At the optB88-vdW level, BFCl₂ in Cmcm, #63 (at 1.5 GPa) shows a min. optical phonon freq. at Γ (imag. as negative) of 54.13 cm⁻¹.